Computed values

At the r2SCAN level, barium gadolinium gold sulfide (BaGdAuS₃) [Cmcm, no. 63] shows an energy offset ΔE to the next same-spin valence band of 0.05 eV.
At the r2SCAN level, sodium lead nickel oxide (Na₂PbNiO₄) [C2/c, no. 15] shows a net magnetization of 0.00 Bohr magnetons per atom.
At the r2SCAN level, the Fe-Ni-Rh compound FeNi₁₄Rh [Amm2, no. 38] shows an average partial charge on iron by Bader partitioning of 0.56 e, an average partial charge on nickel by Bader partitioning of -0.01 e and an average partial charge on rhodium by Bader partitioning of -0.44 e.
According to r²SCAN with HSE06 band edges, a vacancy on the Ba sublattice (VBa) in barium zirconium oxide (BaZrO₃) [R-3c, no. 167] (optimal growth conditions for forming the defect) has a formation energy with the Fermi level at midgap of 0.36 eV.
According to r²SCAN+rVV10, RbIn2SnBr5 [Cmc21] has an average partial charge on rubidium by Bader partitioning of 0.85 e, an average partial charge on indium by Bader partitioning of 0.72 e, an average partial charge on tin by Bader partitioning of 1.18 e and an average partial charge on bromine by Bader partitioning of -0.69 e.
At the r2SCAN level, a neutral vacancy on the Ti sublattice (VTi) (site 2 of 2) in titanium chromium carbide (Ti₃CrC₄) [R-3m, no. 166] (32-site supercell, all Δμ = 0 relative to the elemental phases) shows a formation energy of 8.97 eV.
At the r2SCAN level, the (310) surface of Mg2CuZn3 [P4332] shows a work function Φ of 4.09 eV.
According to r²SCAN with HSE06 band edges, the Nb₆C₅/Ge(111) interface (remark: this method failed its lab check) has an n-SBH of 0.40 eV and a p-SBH of 0.26 eV.
At the r2SCAN level, the Ca-Y-Pd compound CaY₂Pd₂ [P4/mbm, no. 127] shows a reflectance at 450 nm of 44 %, a reflectance at 550 nm of 51 %, a reflectance at 633 nm of 56 % and a reflectance at 650 nm of 56 %.
At the r²SCAN+rVV10 level, TiP2Se6 [R3] shows a volume per atom of 25.7 Å3/atom.
At the r2SCAN level, MnNi5Si [P4/mmm] shows a D(E_F) of 0.77 per eV per atom.
According to r²SCAN+rVV10, the 151Eu Mössbauer spectrum of Na4EuGe2Te6 [C2] has a europium isomer shift referenced to EuF₃ of -11.2 mm/s, a nuclear quadrupole coupling constant of europium of -2.75 mm/s, an EFG V_zz (Eu) of -2.18 ×10²¹ V/m² and a η of the EFG at Eu of 0.01.